Computed values

NbB2 (space group Pmmn) / r²SCAN+SOC / unit cell volume 63.49 Å³ / number of formula units Z 2
CaTiO3 (space group R-3) / PBEsol+U / unit cell volume (hexagonal axes) 364.6 Å³ / number of atoms in the cell 30
In4(P2S6)3 (space group P2_1/c) / rev-vdW-DF2 / unit cell volume 1262 Å³ / number of atoms in the cell 56
Ti2Zn3Sn (space group I41md) / r²SCAN / unit cell volume (Z = 4) 387.8 Å³